DFT results

compound  space group  theory  remark  magnetic moment per formula unit [μB]
Sn2In2O5  C2/m  r²SCAN+rVV10  -  0.00
TiSeS  P63mc  r²SCAN+rVV10  -  0.00
In3Pd6Mn  P21/m  r2SCAN  -  0.00
PtNiSb2  P-3m1  r2SCAN  -  0.00
CdHg2Te2Se  Cmc21  r2SCAN  -  0.00
Zn2Pd9Cr  P4/mmm  r2SCAN  -  0.00
WC-type VC  -  PBEsol  another spin order may be lower  0.54
Ga5Cu2O2N  R3m  r2SCAN  -  0.00
Ga2Gd5P  Amm2  PBE+U  another spin order may be lower  38.05
La3SrSbSe4  Cmc21  r2SCAN  -  0.00
Ni9Hf4Ti5  P31m  r2SCAN  another spin order may be lower  2.18
SnCr2In6O8  Immm  PBE+U  another spin order may be lower  7.96
Ga2Pd2Rh4Mg3Sb  I4/mmm  PBEsol  -  0.00
Cu5Na2S5  P63/mmc  r2SCAN  -  0.00
NbRaO3  Cmcm  r²SCAN+rVV10  -  0.00
KSbP2S6  P21  r2SCAN  -  0.00
AgLa3SiSe7  P63  r²SCAN+rVV10  -  0.00
GaSbO4  P21212  HSE06  -  0.00
BiNiTe  P213  r²SCAN+rVV10  -  0.00
ReLaBa2O6  P-1  r2SCAN  -  0.00
Pt5Fe  P4/mmm  TM  -  3.66
Al11NiTi4  P4mm  r2SCAN  -  0.00
Ba3BO7P  P63mc  r2SCAN  -  0.00
ZrCa11C24  P-1  r2SCAN  -  0.00
RuLaSrBaO6  F-43m  LDA  not the ground state  2.56
CuMo3O10·H2O  Pnma  r2SCAN  -  0.00
chalcopyrite AlCuTe2  -  r2SCAN  -  0.00
HgSrI  R-3m  r2SCAN  -  0.00
CdLuCCl  P-3m1  r²SCAN+D4  -  0.00
PdMgC  P3  r2SCAN  -  0.00
CuAgF6  R-3  HISS  -  0.00
Ga3InZr10C6Sb  P3m1  PBEsol  -  0.00